Compound, Symmetry, Method, Result
cubic Al28Ta, "I-43m, #217", r2SCAN, D(E_F) with spin-orbit interaction 0.45 per eV per atom; cohesive energy per atom with spin-orbit coupling (SOC) 3.68 eV atom⁻¹
LiSr6Tl, I4/mmm, r2SCAN, D(E_F) with spin-orbit interaction 0.50 per eV per atom
Ba2PdPt3Zn4, P-4m2, r2SCAN, D(E_F) with spin-orbit interaction 0.30 per eV per atom
tetragonal Co9MnTa2, "P4/mmm, #123", r2SCAN, D(E_F) with spin-orbit interaction 0.72 per eV per atom; cohesive energy per atom with spin-orbit coupling (SOC) 5.02 eV atom⁻¹
Sc3Hf3MnTe2, P-62m, r2SCAN, D(E_F) with spin-orbit interaction 0.66 per eV per atom
hexagonal FeNi6Sb, "P-6m2, #187", r2SCAN, D(E_F) with spin-orbit interaction 0.80 per eV per atom
tetragonal AgCuLaSn2, "I-4m2, #119", r2SCAN, D(E_F) with spin-orbit interaction 0.28 per eV per atom
La5Pt5Au2, C2/m, r2SCAN, D(E_F) with spin-orbit interaction 0.57 per eV per atom